Calculated properties

Within r²SCAN, trigonal Rb3Na(TeO3)2 (P-3m1) is found to have a cell volume V of 249.7 Å³ and a number of formula units Z of 1. orthorhombic Hg3SeTe2 (C222) was studied in r²SCAN, where its cell volume V (Z = 4) equals 805.3 Å³.